Simulation summary

Hf2SnSSe5 in Cm was studied in SCAN+rVV10, where its unit cell volume (18 atoms) equals 457.4 Å³. Within rev-vdW-DF2, PbPTe3 in R-3 is found to have a unit-cell volume (hexagonal axes, 30 atoms) of 986.3 Å³ and a volume per atom of 32.88 Å³. Within optB88-vdW, CaTiPt2Ge in I-4m2 is found to have a unit cell volume of 194.7 Å³ and a number of atoms in the cell of 10. CrMnSi4 in Cmmm was studied in r2SCAN, where its cell volume (12 atoms) equals 139.1 Å³ and its volume per atom equals 11.59 Å³. Pd2Ga in Pnma was studied in PBEsol, where its unit cell volume equals 171.7 Å³ and its number of formula units Z equals 4. Cs2SnBrCl3I2 in Fmm2 was studied in r2SCAN, where its unit cell volume equals 1356 Å³, its number of atoms in the cell equals 36 and its volume per atom equals 37.68 Å³. Nb2PdSn2 in C2/m was studied in PBEsol, where its volume of the conventional unit cell equals 579.6 Å³ and its number of atoms in the cell equals 30. Within LDA, Sn2SSe3 in P-6m2 (remark: doubtful: it relaxed to a cell whose proportions differ from the given one's by over 8%) is found to have a cell volume V (12 atoms) of 281.1 Å³. K2ZrBr5I in I4mm was studied in r2SCAN, where its volume of the conventional unit cell equals 647.9 Å³, its number of formula units Z equals 2 and its volume per atom equals 36.00 Å³. Within r2SCAN+rVV10, Tl2S3 (thallic sulfide) in Cmc21 is found to have a unit cell volume (Z = 4) of 520.4 Å³ and a volume per atom of 26.02 Å³. Within r2SCAN+rVV10, alpha-gallium germanium telluride is found to have a volume of the unit cell (hexagonal axes, 18 atoms) of 499.9 Å³ and a volume per atom of 27.77 Å³. Within PBEsol, CoGa2Al6 in P-62m is found to have a unit cell volume (9 atoms) of 140.1 Å³ and a volume per atom of 15.56 Å³. Y3ThP4 in Cmmm was studied in r2SCAN, where its unit cell volume equals 376.8 Å³ and its number of atoms in the cell equals 16. Within HSEsol, MgLaCo2P2 in P-3m1 is found to have a volume of the unit cell of 90.25 Å³, a number of atoms in the cell of 6 and a volume per atom of 15.04 Å³. Within r2SCAN, rock-salt PbTe in Fm-3m is found to have a conventional cell volume of 279.2 Å³ and a number of atoms in the cell of 8. Within MACE-MPA-0 (machine-learned potential), Ba2SnO4 in P21/m is found to have a unit cell volume (Z = 2) of 293.7 Å³. Within SevenNet-0 (machine-learned potential), Zn2GaAl3O8 in R-3m is found to have a unit cell volume (hexagonal axes) of 420.7 Å³ and a number of formula units Z of 3. FeAsTe in P21/c was studied in r2SCAN, where its conventional cell volume (12 atoms) equals 215.0 Å³ and its volume per atom equals 17.92 Å³. KTlS2 in I4/mcm was studied in LDA, where its unit cell volume equals 386.3 Å³ and its number of formula units Z equals 4. CuMnF5 in C2/c was studied in r2SCAN+U+rVV10, where its cell volume V equals 347.8 Å³ and its number of formula units Z equals 4. Sn4STe3 in C2/m was studied in r2SCAN+rVV10, where its cell volume V equals 474.1 Å³ and its number of atoms in the cell equals 16. Si3C in P3m1 was studied in GFN1-xTB (tight binding), where its volume of the conventional unit cell (Z = 3) equals 196.4 Å³. Within r2SCAN, TaFe4Al3 in P4/mmm is found to have a cell volume of 102.9 Å³ and a number of atoms in the cell of 8. Ti5C6 in Cmmm was studied in r2SCAN, where its cell volume equals 222.5 Å³, its number of formula units Z equals 2 and its volume per atom equals 10.11 Å³.